{"compound": "cubic In7AlP8", "space_group": "F-43m, no. 216", "method": "HSE06 with spin–orbit coupling", "undoped Seebeck coefficient with scattering by density of states (900 K) [μV/K]": -930}
{"compound": "orthorhombic ZrTi2N4", "space_group": "Cmcm, no. 63", "method": "r2SCAN with spin–orbit coupling", "remark": "The undoped crystal's own electrons and holes change the coefficient by 10 μV/K or more up to 10²¹ per cm³ at 300 K, up to 10²¹ at 600 K and up to 10²¹ at 900 K, and the second set's often at heavier doping and lower temperature too. Those values hang on the overlap, and on giving electrons and holes the same relaxation time. r2SCAN can close a real gap. HSE06 gives these bands no gap", "undoped Seebeck coefficient with scattering by density of states (300 K) [μV/K]": -6, "undoped Seebeck coefficient with scattering by density of states (600 K) [μV/K]": -19, "undoped Seebeck coefficient with scattering by density of states (900 K) [μV/K]": -29}
{"compound": "monoclinic Re2SbO6", "space_group": "C2/c, no. 15", "method": "HSE06 with spin–orbit coupling", "undoped Seebeck coefficient with scattering by density of states (300 K) [μV/K]": 6, "undoped Seebeck coefficient with scattering by density of states (600 K) [μV/K]": 16, "undoped Seebeck coefficient with scattering by density of states (900 K) [μV/K]": 32}
{"compound": "6H-ZnSe", "method": "r2SCAN with spin–orbit coupling", "undoped Seebeck coefficient with scattering by density of states (900 K) [μV/K]": -983}
{"compound": "tetragonal Ba3Bi2O6", "space_group": "I4/mmm, no. 139", "method": "HSE06 with spin–orbit coupling", "undoped Seebeck coefficient with scattering by density of states (600 K) [μV/K]": 833, "undoped Seebeck coefficient with scattering by density of states (900 K) [μV/K]": 568}
{"compound": "beta-MoGe2", "method": "HSE06 with spin–orbit coupling", "undoped Seebeck coefficient with scattering by density of states (300 K) [μV/K]": 12, "undoped Seebeck coefficient with scattering by density of states (600 K) [μV/K]": 20, "undoped Seebeck coefficient with scattering by density of states (900 K) [μV/K]": 18}
{"compound": "zinc-blende InAs", "space_group": "F-43m, no. 216", "method": "HSE06 with spin–orbit coupling", "undoped Seebeck coefficient with scattering by density of states (300 K) [μV/K]": -484, "undoped Seebeck coefficient with scattering by density of states (600 K) [μV/K]": -216, "undoped Seebeck coefficient with scattering by density of states (900 K) [μV/K]": -138}
{"compound": "Cd2ZnTe2Se", "space_group": "Cmc21", "method": "HSE06 with spin–orbit coupling", "undoped Seebeck coefficient with scattering by density of states (900 K) [μV/K]": -859}
{"compound": "monoclinic Sn4TeSe2S", "space_group": "P2/m, no. 10", "method": "r2SCAN with spin–orbit coupling", "remark": "The undoped crystal's own electrons and holes change the coefficient by 10 μV/K or more up to 10¹⁹ per cm³ at 300 K, up to 10²⁰ at 600 K and up to 10²⁰ at 900 K, and the second set's often at heavier doping and lower temperature too. Those values, of which some even have their sign reversed, hang on the overlap, and on giving electrons and holes the same relaxation time. r2SCAN can close a real gap. HSE06 gives these bands no gap", "undoped Seebeck coefficient with scattering by density of states (300 K) [μV/K]": 29, "undoped Seebeck coefficient with scattering by density of states (600 K) [μV/K]": 14, "undoped Seebeck coefficient with scattering by density of states (900 K) [μV/K]": 6}
{"compound": "monoclinic Ag2HgSiSe2S2", "space_group": "C2, no. 5", "method": "r2SCAN with spin–orbit coupling", "remark": "The undoped crystal's own electrons and holes change the coefficient by 10 μV/K or more up to 10¹⁸ per cm³ at 600 K and up to 10¹⁹ at 900 K, and the second set's often at heavier doping and lower temperature too. Those values, of which some even have their sign reversed, hang on the gap, and on giving electrons and holes the same relaxation time. r2SCAN usually makes a gap too narrow. HSE06 gives these bands a gap of 1.25 eV", "undoped Seebeck coefficient with scattering by density of states (600 K) [μV/K]": -519, "undoped Seebeck coefficient with scattering by density of states (900 K) [μV/K]": -339}
{"compound": "rhombohedral Hg5Se4S", "space_group": "R3m, no. 160", "method": "r2SCAN with spin–orbit coupling", "remark": "The undoped crystal's own electrons and holes change the coefficient by 10 μV/K or more up to 10¹⁹ per cm³ at 300 K, up to 10²⁰ at 600 K and up to 10²⁰ at 900 K, and the second set's often at heavier doping and lower temperature too. Those values, of which some even have their sign reversed, hang on the overlap, and on giving electrons and holes the same relaxation time. r2SCAN can close a real gap", "undoped Seebeck coefficient with scattering by density of states (300 K) [μV/K]": -120, "undoped Seebeck coefficient with scattering by density of states (600 K) [μV/K]": -96, "undoped Seebeck coefficient with scattering by density of states (900 K) [μV/K]": -82}
{"compound": "cubic Pb3SnTe4", "space_group": "Pm-3m, no. 221", "method": "r2SCAN with spin–orbit coupling", "remark": "The undoped crystal's own electrons and holes change the coefficient by 10 μV/K or more up to 10¹⁹ per cm³ at 300 K, up to 10²⁰ at 600 K and up to 10²⁰ at 900 K, and the second set's often at heavier doping and lower temperature too. Those values, of which some even have their sign reversed, hang on the overlap, and on giving electrons and holes the same relaxation time. r2SCAN can close a real gap. HSE06 gives these bands no gap", "undoped Seebeck coefficient with scattering by density of states (300 K) [μV/K]": -35, "undoped Seebeck coefficient with scattering by density of states (600 K) [μV/K]": -22, "undoped Seebeck coefficient with scattering by density of states (900 K) [μV/K]": -24}
{"compound": "B-V2O5", "space_group": "C2/c, no. 15", "method": "r2SCAN with spin–orbit coupling", "undoped Seebeck coefficient with scattering by density of states (900 K) [μV/K]": -442}
{"compound": "tetragonal BeZnSi2P4", "space_group": "I-4, no. 82", "method": "HSE06 with spin–orbit coupling", "undoped Seebeck coefficient with scattering by density of states (900 K) [μV/K]": -492}
{"compound": "orthorhombic Sr2ZnHfS5", "space_group": "Cmc2_1, no. 36", "method": "HSE06 with spin–orbit coupling", "undoped Seebeck coefficient with scattering by density of states (900 K) [μV/K]": -816}
{"compound": "trigonal BaAlSiH", "space_group": "P3m1, no. 156", "method": "HSE06 with spin–orbit coupling", "undoped Seebeck coefficient with scattering by density of states (600 K) [μV/K]": -272, "undoped Seebeck coefficient with scattering by density of states (900 K) [μV/K]": -337}